Calculated properties

HSE06 hybrid DFT run on SnHfS3 (space group Pnma), hafnium antisite on the tin site (HfSn) finished: (2+/+) thermodynamic transition level above the valence band edge = 1.25 eV, (2+/+) thermodynamic transition level below the conduction band edge = 0.42 eV
r2SCAN meta-GGA run on amorphous MgAl2O4, interstitial C, mean over sites (remark: the same calculation in HSE06 failed its lab check; a learned potential made the glass) finished: (3+/2+) thermodynamic transition level above the valence band edge = 0.02 eV, (2+/+) thermodynamic transition level above the valence band edge = 2.53 eV, (+/0) thermodynamic transition level above the valence band edge = 2.29 eV, (0/-) thermodynamic transition level above the valence band edge = 2.52 eV, (-/2-) thermodynamic transition level above the valence band edge = 3.50 eV, (2-/3-) thermodynamic transition level above the valence band edge = 3.22 eV